DFT results

- BiBeO(PO4) in P21/c: r²SCAN cell volume 372.5 Å³, number of atoms in the cell 32